DFT results

- W$_2$Te$_3$Se [Pm, monoclinic]: r2SCAN+rVV10 elastic constant C$_{44}$ 8.0 GPa, elastic constant C$_{55}$ 8.4 GPa, elastic constant C$_{66}$ 61.8 GPa, elastic constant C$_{15}$ 3.0 GPa, elastic constant C$_{25}$ -3.6 GPa, elastic constant C$_{35}$ 0.0 GPa